NbMoO5 [I4mm, tetragonal] by optB88-vdW → unit-cell volume (Z = 2) 259.6 Å³